| crystal | space group | functional | result |
|---|---|---|---|
| MgZnB24C4 | Imm2 | DFT-r2SCAN | volume of the unit cell 433.8 Å³; number of formula units Z 2 |
| orthorhombic SnPtS2Se2 | Imm2 | DFT-PBEsol | volume of the unit cell 575.2 Å³; number of formula units Z 4 |
| tetragonal TiWAl | I4mm | DFT-PBEsol | volume of the unit cell 93.37 Å³; number of atoms in the cell 6 |
| gamma-MoC | P-6m2 | DFT-PBE | volume of the unit cell 20.97 Å³; number of atoms in the cell 2 |
| MnFeAl2 | Pmmm | DFT-r2SCAN | volume of the unit cell (Z = 1) 53.00 Å³ |
| Au2Al | Fm-3m | DFT-HSE06 | volume of the unit cell 222.1 Å³; number of formula units Z 4; volume per atom 18.51 Å³ |
| PbSb2O6 | P-31m | revPBE | volume of the unit cell 139.7 Å³; number of atoms in the cell 9 |
| tetragonal TiCo4Al3 | I4/mmm | DFT-PBEsol | volume of the unit cell 185.5 Å³; number of atoms in the cell 16 |